Calculated properties

MgZnSe2 (space group R3m), interstitial H / HSE06 hybrid DFT / transition level above valence band (+1/-1): 1.75 eV / transition level below conduction band (+1/-1): 1.02 eV
K2GeF6 (space group P-3m1), potassium vacancy (V_K) / HSE06 hybrid DFT (remark: further charges may be stable) / transition level above valence band (0/-1): 0.63 eV / transition level below conduction band (0/-1): 8.12 eV
2H-MoS2, sulfur divacancy (V_S–V_S) / r2SCAN meta-GGA / transition level above valence band (0/-1): 0.58 eV
Hf2N2S (space group Immm), F on S's site / DD-RSH-CAM / transition level above valence band (+1/0): 2.76 eV / transition level below conduction band (+1/0): 0.76 eV / transition level above valence band (0/-1): 3.08 eV / transition level below conduction band (0/-1): 0.45 eV
magnesium beryllium sulfide MgBeS2 (space group I-42d), beryllium vacancy (V_Be) / HSE06 hybrid DFT / transition level above valence band (0/-2): 1.74 eV / transition level below conduction band (0/-2): 2.44 eV
Hf2RhIrAs2 (space group Pm), As vacancy, site 1b at 0.62 0.5 0.38 / DD-RSH-CAM / transition level above valence band (+1/0): 0.47 eV / transition level below conduction band (+1/0): 0.01 eV
α-quartz SiO2 (space group P3221), Ga on Si's site next to interstitial Li / r2SCAN meta-GGA (remark: Ga_Si–Li_i(-2) can rearrange into a lower defect; the host may rearrange around Ga_Si–Li_i(-2); some electrons of Ga_Si–Li_i(-2) may be the host's own; Ga_Si–Li_i can rearrange into a lower defect) / transition level above valence band (0/-2): 6.45 eV
2H-MoSe2 (space group P6_3/mmc), molybdenum vacancy (V_Mo) / HSE06 hybrid DFT / transition level above valence band (+1/0): 0.06 eV / transition level below conduction band (+1/0): 1.35 eV / transition level above valence band (0/-1): 0.43 eV / transition level below conduction band (0/-1): 0.98 eV / transition level above valence band (-1/-2): 1.02 eV / transition level below conduction band (-1/-2): 0.39 eV